First-principles data

Crystal & Symmetry & Theory & Energy above hull [meV/atom] & Cohesive energy [eV/atom] & States at Fermi level [per eV per atom] & Unenhanced Sommerfeld coefficient [mJ/(mol K²)] & Density [g/cm³] & Formation energy with spin-orbit coupling [eV/atom] \\
\hline
Zr2SbSe2 & R-3m & r²SCAN+rVV10 & 140 & 5.21 & 0.54 & 6.35 & 6.03 & -1.179 \\